- Ga2AlAsTe3 in Cm: r²SCAN+rVV10 and r²SCAN largest squared electromechanical coupling factor for thickness-shear vibration 0.9 %, maximum effective transverse piezoelectric coefficient e31,f 0.12 C/m², maximum harvesting FOM (e31,f)²/(ε_0ε_r) 0.12 GPa
- GdCrOS2 in C2/m: r2SCAN AFM–PM transition temperature TN 94 K, mean-field ordering temperature 163 K, paramagnetic Curie temperature θp 13 K, width of the magnon spectrum 59 meV, fastest spin-wave speed 1.7 km s⁻¹
- Ga3AlN3P in P3m1: SevenNet-0 (machine-learned potential) modulus of rigidity (Hill average) 45.81 GPa, Young's modulus E in the Hill approximation 120.7 GPa, elastic tensor component C11 155.3 GPa, elastic tensor component C12 66.22 GPa, elastic tensor component C13 85.24 GPa, elastic tensor component C33 232.3 GPa
- AgMnV2O7 in C2: r²SCAN+U elastic constant C11 140 GPa, elastic constant C12 59.1 GPa, elastic constant C13 78.9 GPa, elastic constant C22 94.3 GPa, elastic constant C23 85.5 GPa, elastic constant C33 168 GPa
- Yb2BeSi3 in Fmmm: r2SCAN electronic DOS at the Fermi energy 0.53 per eV per atom
- SmHfZr4GeNbO16 in P1: r2SCAN (remark: 4f moments left out) magnetic moment per atom 0.0 μB/atom
- La2CoInBi in P4/mmm: r²SCAN+rVV10 electron occupation of the 5s subshell per indium atom 1.3, occupied In 5s band centre relative to EF -5.87 eV, electron occupation of the 5p subshell per indium atom 1.9, occupied In 5p band centre relative to EF -2.49 eV, electron occupation of the 6s subshell per bismuth atom 1.7, occupied Bi 6s band centre relative to EF -10.77 eV
- La2YSnO in P4/mmm: r2SCAN CIE L* 72, a* (CIELAB colour) -1, CIELAB b* 0.00, CIELAB chroma C* 1